Calculated properties

When Sc2MgO4 (space group R3m) is calculated with rigid-ion Morse (force field), the volume of the conventional unit cell (hexagonal axes) is 263.1 Å³ and the number of atoms in the cell is 21.
We ran r2SCAN on GaAl2BN4 (space group Pm) and found that its volume of the conventional unit cell (8 atoms) is 75.63 Å³.
When cubic Laves phase YIr2 is calculated with HSE06, the volume of the conventional unit cell (Z = 8) is 424.3 Å³ and the volume per atom is 17.68 Å³.
We ran rev-vdW-DF2 on InGaCl2Br2 (space group C2/m) and found that its volume of the conventional unit cell is 322.7 Å³ and its number of formula units Z is 2.
We ran r2SCAN on Ba2TiSiP4 (space group Fddd) and found that its volume of the conventional unit cell (64 atoms) is 1681 Å³.
We ran r2SCAN on Hf2TiC2 (space group C2/m) and found that its volume of the conventional unit cell (20 atoms) is 280.4 Å³ and its volume per atom is 14.02 Å³.
We ran HSE06 on Rh5Pb3 (space group Cmmm) and found that its volume of the conventional unit cell is 270.1 Å³ and its number of formula units Z is 2.
When YAuInGa4 (space group P4/mmm) is calculated with PBEsol, the volume of the conventional unit cell (Z = 1) is 138.3 Å³ and the volume per atom is 19.75 Å³.
We ran HSEsol on In3RhGa2 (space group Immm) and found that its volume of the conventional unit cell is 233.0 Å³ and its number of formula units Z is 2.
We ran r2SCAN on LiZnGa (space group P-3m1) and found that its volume of the conventional unit cell (6 atoms) is 94.26 Å³.
We ran r²SCAN+rVV10 on V3Ni2 (space group C2/c) and found that its volume of the conventional unit cell (Z = 4) is 238.3 Å³ and its volume per atom is 11.92 Å³.
We ran SevenNet-0 (machine-learned potential) on La3PbO2 (space group Fmmm) and found that its volume of the conventional unit cell (Z = 4) is 563.7 Å³.
We ran SevenNet-0 (machine-learned potential) on BiSbNb2O8 (space group Cm) and found that its volume of the conventional unit cell (Z = 2) is 354.4 Å³.
When La2RhAuC (space group P4/mmm) is calculated with vdW-DF2, the volume of the conventional unit cell (5 atoms) is 120.5 Å³.
When RbFeIrAs2 (space group I-4m2) is calculated with LDA (remark: doubtful), the volume of the conventional unit cell is 201.2 Å³ and the number of atoms in the cell is 10.
When PbGe3O8 (space group Immm) is calculated with r2SCAN, the volume of the conventional unit cell is 251.9 Å³, the number of formula units Z is 2 and the volume per atom is 10.50 Å³.
We ran r2SCAN on Ba3IrO6 (space group C2/m) and found that its volume of the conventional unit cell is 337.4 Å³, its number of formula units Z is 2 and its volume per atom is 16.87 Å³.
We ran LDA on ScSeCl (space group Pmmn) and found that its volume of the conventional unit cell (6 atoms) is 138.2 Å³.
When NiGeSi3B28As30 (space group Cm) is calculated with r2SCAN, the volume of the conventional unit cell is 1782 Å³, the number of formula units Z is 2 and the volume per atom is 14.14 Å³.
We ran r2SCAN on La4Cu2Ag5 (space group P2/m) and found that its volume of the conventional unit cell (11 atoms) is 271.3 Å³.
We ran r²SCAN+D3(BJ)-ATM on RuCuGaAl (space group F-43m) and found that its volume of the conventional unit cell (Z = 4) is 209.4 Å³ and its volume per atom is 13.09 Å³.
When CrMo3C2N2 (space group P3m1) is calculated with SevenNet-l3i5 (machine-learned potential), the volume of the conventional unit cell is 79.85 Å³ and the number of atoms in the cell is 8.
We ran r2SCAN on FeRu2Ir3 (space group P21/m) and found that its volume of the conventional unit cell is 163.9 Å³ and its number of formula units Z is 2.
We ran PBEsol on NaNbRhIn (space group F-43m) and found that its volume of the conventional unit cell is 267.8 Å³ and its number of atoms in the cell is 16.